Simulation summary

[GFN1-xTB (tight binding)] Ge8SnSi in Cm: cell volume V = 494.6 Å³, number of formula units Z = 2
[DFT (r2SCAN)] CaLa2SbN in P4/mmm: cell volume V = 126.1 Å³, number of formula units Z = 1
[DFT-PBE] CaLaRu4 in F-43m: cell volume V (24 atoms) = 448.3 Å³, volume per atom = 18.68 Å³
[LC-ωPBE] Ag2Pb2S3 in C2/m: cell volume V (14 atoms) = 346.2 Å³
[r2SCAN+U] ZnGaMoO4 in R3m: cell volume V (hexagonal axes) = 239.6 Å³, number of formula units Z = 3, volume per atom = 11.41 Å³
[DFT (LDA)] ZnTe in F-43m: cell volume V (8 atoms) = 213.1 Å³
[r2SCAN+U] LiCo2O4 in P2/m: cell volume V (Z = 1) = 64.96 Å³
[DFT-PBE] Cd5SeTe4 in R3m: cell volume V (hexagonal axes) = 1057 Å³, number of formula units Z = 3
[DFT (r2SCAN)] Bi6OsO12 in R-3: cell volume V (hexagonal axes) = 868.7 Å³, number of atoms in the cell = 57
[DFT (r2SCAN)] Rb2LuGaBr6 in R-3: cell volume V (hexagonal axes, Z = 3) = 1087 Å³
[HSE06+D3] CdZnSeS in R3m: cell volume V (hexagonal axes) = 278.8 Å³, number of formula units Z = 3
[BEEF-vdW] K3Pd8Hg in R3m: cell volume V (hexagonal axes) = 775.8 Å³, number of atoms in the cell = 36
[DFT (r2SCAN)] LiCa2NiH6 in Fm-3m: cell volume V = 366.0 Å³, number of formula units Z = 4, volume per atom = 9.150 Å³
[DFT (r2SCAN)] ordered Hf0.5Zr0.5O2 in I4_1/a: cell volume V = 268.8 Å³, number of atoms in the cell = 24
[DFT-PBEsol] Ba3SrO4 in Pm-3m: cell volume V = 158.5 Å³, number of formula units Z = 1
[hybrid DFT (HSE06)] ZrTi2Ta6 in C2/m: cell volume V (Z = 2) = 330.9 Å³